| crystal | symmetry | functional | states at the Fermi level per eV per atom of its element (Hf 5d) | states at the Fermi level per eV per atom of its element (Fe 3d) | states at the Fermi level per eV per atom of its element (Co 3d) |
|---|---|---|---|---|---|
| Hf-Fe-Co compound Hf₂FeCo | No. 225 | r2SCAN meta-GGA | 0.35 | 0.37 | 0.21 |